Simulation summary

Calculations on Fe₈Ti₃O₁₆ in No. 9 with r²SCAN+U (remark: the magnetic order is undecided) yield a total spin moment of 0.00 μB per formula unit.